First-principles data

## amorphous P0.7Hf0.3O2.35 on 4H-SiC
r2SCAN results
remark: a learned potential made the glass
dielectric film density: 3.306 g cm⁻³
insulator ε∞: 2.277